Compound, Space group, Functional, Remark, Result
KRhSeS, "C2/m, no. 12", r2SCAN meta-GGA, -, cell volume (16 atoms) 345.5 Å³
CuZnSiPSe2, "I-42d, no. 122", r2SCAN+rVV10, -, cell volume (Z = 8) 966.7 Å³
CsLiSeO4, "P31c, no. 159", r2SCAN meta-GGA, -, cell volume (14 atoms) 251.2 Å³
Li3CuO2, "Ibam, no. 72", r2SCANh, -, cell volume (Z = 4) 217.4 Å³
Ag8SnSe6, Pmn21, DFT-LDA, it relaxed far from the starting structure, cell volume (Z = 2) 638.1 Å³
LiAuGa2O4, "P-3m1, no. 164", r2SCAN meta-GGA, -, cell volume (8 atoms) 83.12 Å³
Mg3O2(SeO3), "P2/c, no. 13", r2SCAN+rVV10, -, cell volume 751.0 Å³; number of atoms in the cell 72
Fe2CuNi5, "Pmmm, no. 47", EAM (force field), -, cell volume (Z = 1) 89.86 Å³; volume per atom 11.23 Å³
Re2N, "P6_3/mmc, no. 194", HSEsol, -, cell volume (Z = 2) 66.43 Å³; volume per atom 11.07 Å³
Sc3IrGaAl2Ge2, "Amm2, no. 38", GGA-PBEsol, -, cell volume (18 atoms) 307.2 Å³; volume per atom 17.07 Å³
β-GaS, "P6_3/mmc, no. 194", r2SCAN+D4, -, cell volume (Z = 4) 171.8 Å³
KGe2H3O5, P1, MACE-MPA-0 (machine-learned potential), -, cell volume (Z = 1) 166.5 Å³